Calculations on Fm-3m Th(100) on Fd-3m C(100) with r2SCAN+rVV10 yield a shortest interatomic distance across the interface of 2.50 Å and an interface dipole potential of -1.63 eV.